DFT results

amorphous 27B$_{2}$O$_{3}$-54SiO$_{2}$-19Al$_{2}$O$_{3}$ (mol%) / r2SCAN+rVV10 (remark: a learned potential made the glass) / longitudinal sound velocity v$_{l}$ 5.23 km/s / transverse sound velocity 3.16 km/s
ZrSiS (No. 129) / PBEsol / longitudinal velocity of sound 7.31 km/s / transverse sound velocity 4.38 km/s / Debye temp. 564 K